| compound | symmetry | system | theory | result | experimental value |
|---|---|---|---|---|---|
| pucherite (VBiO4) | - | - | HSE06 | clamped-ion dielectric permittivity ε(∞) 5.22; refr. index 2.28; Δn 0.060; reflectivity below the band gap 0.153; electronic dipole polarizability 11.1 Å³ per formula unit | refractive index = 2.51 (pucherite, at 671 nm, greatest principal value) |
| Nb7Ni | Im-3m | on the lattice of V7Ni | WC | DOS within ~0.2 eV of E_F 0.708 states/eV per atom; largest local magnetic moment (spin contribution) 0.000 Bohr magnetons | - |
| K3CaHP2O8 | C2/m | electrons | r2SCAN with spin–orbit coupling | thermoelectric power at 900 K and a carrier density of 1e+18 cm⁻³ -552 μV/K; thermoelectric power at 900 K and a carrier density of 1e+19 cm⁻³ -355 μV/K; thermoelectric power at 900 K and a carrier density of 1e+20 cm⁻³ -170 μV/K | - |
| hexagonal PbCuHo | P63mc | (10-10) facet, terminated by half a layer of Ho over CuPb | r2SCAN | half the trace of the surface stress tensor (tensile positive) -0.2 N/m | - |
| tetragonal Ta2TiB2 | P4/mbm | - | r2SCAN | plasma energy 4.64 eV; rms electron group velocity at E_F 4.19 ×10⁵ m/s; product of electrical resistivity ρ and carrier mean free path λ 10.2 ×10⁻¹⁶ Ω m²; ħω_p,min 4.37 eV; largest principal value of ω_p 5.14 eV; ρλ product along the best axis 8.04 ×10⁻¹⁶ Ω m² | - |
| hexagonal BiAgEu | P63/mmc | - | r2SCAN+rVV10 | Bi 6s-band center vs. E_F (occupied states) -11.36 eV; Bi 6p electron count per atom (filled states) 3.8; Bi 6p-band center vs. E_F (occupied states) -2.63 eV | - |
| LaPt5Si3 | Cmcm | - | r2SCAN | atomic volume 17 Å³ per atom | - |
| tetragonal AuPd5Ge | P4/mmm | - | r2SCAN | real part ε_1 of the complex permittivity for 633 nm light -7.4; imaginary permittivity ε″ at 633 nm 17 | - |
| orthorhombic GaAuMgCa | Cmc21 | - | r2SCAN | unscreened intraband plasma energy 4.36 eV; lowest unscreened intraband plasma energy over electric-field directions 3.61 eV; lowest volume plasmon energy E_p 10.77 eV; solar absorptance α_s (opaque) 39 %; T_vis of a 10 nm film 24 %; bandwidth of hyperbolic dispersion 0.00 eV | - |
| monoclinic Al2Sr3As3P | C2 | -2.4% uniaxial strain along [100] | PET-OMat-S (machine-learned potential) | min. optical phonon freq. at Γ (imag. as negative) 54.63 cm-1 | - |
| tetragonal GaCo2Mg | P4/mmm | - | r2SCAN | unscreened intraband plasma energy 3.71 eV; lowest volume plasmon energy E_p 16.11 eV; solar absorptance α_s (opaque) 46 %; T_vis of a 10 nm film 23 %; absorptive part ε_2 of the interband dielectric function averaged from 800 to 2500 nm 23 | - |
| triclinic C20H18B2N2O12 | P-1 | - | r2SCAN with spin–orbit coupling | VB spin splitting 0.00 meV; valence-band spin-splitting coefficient α 0.00 eV Å; spin-orbit-induced spin splitting in the conduction band 0.00 meV; spin-splitting strength α in the conduction band 0.00 eV Å | - |